First-principles data

Within r²SCAN+rVV10, La2SiO4I2 in P-1 is found to have a nearest-neighbour Si–O distance of 1.61 Å, a nearest-neighbour La–O distance of 2.38 Å and a nearest-neighbour La–I distance of 3.29 Å.

MnSnSe4 in C2/m was studied in r²SCAN+rVV10, where its nearest-neighbour Mn–Se distance equals 2.52 Å and its nearest-neighbour Sn–Se distance equals 2.68 Å.